Calculated properties

formula  space group  method  ρλ along the worst axis [×10⁻¹⁶ Ω m²]  current spin polarization [%]
orthorhombic Ni3Rh3Pt2  Pmmm  r²SCAN  7.25  -3
Zr2MnOs3  R-3m  r²SCAN  15.2  -5